First-principles data

Crystal & Symmetry & Functional & Reflectivity for light of wavelength 450 nm [%] & Reflectivity for light of wavelength 550 nm [%] & Reflectivity for light of wavelength 633 nm [%] & Reflectivity for light of wavelength 650 nm [%] \\
\hline
tetragonal HfIrPdGa & I$\bar{4}$m2 & r2SCAN & 54 & 53 & 54 & 54 \\